DFT results

strontium molybdenum oxide Sr$_3$MoO$_6$ (P2$_1$/c), biaxially strained by -1% in the (100) plane | r²SCAN | longest O–X distance (X = first-shell neighbor) 1.940 angstrom | out-of-plane strain ε$_⊥$ for the (100) orientation 1.240 %